Computed values

compound	symmetry	functional	remark	result
tetragonal KO (dipotassium peroxide)	I4/mmm, no. 139	r2SCAN+U	-	net moment 0.50 μB/atom
tetragonal Ga3P2As	I-4m2, no. 119	PBEsol	without LO-TO splitting	top optical phonon 362 cm-1